DFT results

Formula  Symmetry  Method  Remark  Result
Ag2NiAu  P4/mmm  DFT (r2SCAN)  -  unit cell volume 62.20 Å³; number of atoms in the cell 4
Sn₂BiNaO₆  R3, rhombohedral  DFT (PBEsol)  -  unit cell volume (hexagonal axes, 30 atoms) 389.6 Å³
Zn₂RbCl₅  C2, monoclinic  PET-MAD-S 1.6 (machine-learned potential)  -  cell volume V (16 atoms) 447.2 Å³
GaScO  P3̄, trigonal  DFT (r2SCAN)  -  unit cell volume (Z = 24) 1017 Å³; volume per atom 14.12 Å³
CuGa2PS2  I-4m2  DFT (r2SCAN)  -  unit-cell volume (12 atoms) 230.0 Å³
Ga₂InCa₆  Immm, orthorhombic  DFT (r2SCAN)  -  unit-cell volume (Z = 4) 1132 Å³
ZnCu₂Sc  Fm3̄m, cubic  PET-OMAD-S (machine-learned potential)  -  unit-cell volume 225.6 Å³; number of formula units Z 4; volume per atom 14.10 Å³
PbZnBa  P6₃/mmc, hexagonal  DFT (PBE)  -  cell volume V (Z = 2) 203.1 Å³; volume per atom 33.85 Å³
Sn₂Hf  I4/mcm, tetragonal  DFT (PBEsol)  -  conventional cell volume 294.4 Å³; number of formula units Z 4
BaCl₂  P3̄m1, trigonal  PET-OMat-S+D3(BJ) (machine-learned potential)  -  volume of the unit cell 110.6 Å³; number of formula units Z 1; volume per atom 36.87 Å³
MoPt2Ni  P4/mmm  HSE12s  doubtful  cell volume 58.99 Å³; number of atoms in the cell 4
chalcopyrite CdGeP₂  I4̄2d, tetragonal  BLYP  -  volume of the unit cell (16 atoms) 392.3 Å³
TaTlNaF₇  Cmcm, orthorhombic  DFT (r2SCAN)  -  volume of the conventional unit cell 618.8 Å³; number of formula units Z 4
ordered BeZn₂STe₁.₅Se₀.₅  C2, monoclinic  PET-MAD-S 1.6 (machine-learned potential)  -  unit cell volume (24 atoms) 537.1 Å³
Hg₇S₂Te₅  R3m, rhombohedral  DFT (r2SCAN)  -  cell volume V (hexagonal axes) 1378 Å³; number of atoms in the cell 42
NiRu₂  P3̄m1, trigonal  PET-OMat-S (machine-learned potential)  -  unit-cell volume 39.00 Å³; number of formula units Z 1; volume per atom 13.00 Å³
Ga2Al5As5Bi2  R3m  PET-OMat-S (machine-learned potential)  -  unit cell volume (hexagonal axes) 1095 Å³; number of atoms in the cell 42
SiC  P3m1, trigonal  non-SCC DFTB (tight binding)  -  conventional cell volume 105.4 Å³; number of formula units Z 5
stannite CdAg₂GeSe₄  I4̄2m, tetragonal  PET-OMAD-S (machine-learned potential)  -  unit cell volume (16 atoms) 411.0 Å³
Sc4Sb4Se3S  I4mm  DFT (PBEsol)  -  cell volume 529.3 Å³; number of formula units Z 2; volume per atom 22.05 Å³
Al₆P₅As  P4̄m2, tetragonal  PET-OMat-S (machine-learned potential)  -  unit cell volume (Z = 1) 255.6 Å³
C14 FeBe₂  P6₃/mmc, hexagonal  PET-OMat-S (machine-learned potential)  -  volume of the unit cell (Z = 4) 102.3 Å³
C8H2Br4O4  C2/m  rVV10  -  cell volume 565.6 Å³; number of formula units Z 2; volume per atom 15.71 Å³
Ti₇Ca₈GeO₂₄  I4/m, tetragonal  hybrid DFT (HSE06)  -  unit cell volume (Z = 2) 881.6 Å³; volume per atom 11.02 Å³
VWN₂  P6̄m2, hexagonal  DFT (PBEsol)  -  volume of the unit cell 37.17 Å³; number of formula units Z 1; volume per atom 9.293 Å³
Pb2Cl3F  P-4m2  DFT (r2SCAN)  -  conventional cell volume (Z = 1) 140.2 Å³
LuCsGeO₄  Pna2₁, orthorhombic  r2SCANh  -  unit cell volume 579.9 Å³; number of atoms in the cell 28; volume per atom 20.71 Å³
CdZnNa₂As₂  P4̄m2, tetragonal  PET-OMat-S (machine-learned potential)  -  unit-cell volume 137.0 Å³; number of formula units Z 1
V₂ZrN  P4/nmm, tetragonal  SG4  -  cell volume 102.2 Å³; number of atoms in the cell 8; volume per atom 12.78 Å³
Nb₁₇MnO₁₈  Pmmm, orthorhombic  DFT (r2SCAN)  -  cell volume V 448.2 Å³; number of atoms in the cell 36
AlGa₆N₇  R3m, rhombohedral  PET-MAD-S 1.6 (machine-learned potential)  -  unit-cell volume (hexagonal axes, Z = 3) 472.0 Å³; volume per atom 11.24 Å³
Ga₆Hf₁₀C  P3̄1m, trigonal  DFT (PBEsol)  -  unit cell volume 305.7 Å³; number of formula units Z 1